Compound & Symmetry & Method & Fröhlich polaron binding energy E_p (hole) [meV] & Electron Fröhlich polaron binding energy [meV] \\
\hline
ZnCaSrAs₂ & Cmc2₁ & r²SCAN & 20 & 18 \\
ZrSe3 & P21/m & r²SCAN & 12 & 15 \\